First-principles data

At the a test of r²SCAN's magnetic order (no splitting calculated) level, Cu3(PO4)2 (copper(II) phosphate) [No. 2] shows a HSE06 mean altermagnetic band splitting of 0.000 eV.
At the a test of r²SCAN+U's magnetic order (no splitting calculated) level, NiMnTeO6 [No. 102] shows a HSE06 mean altermagnetic band splitting of 0.000 eV.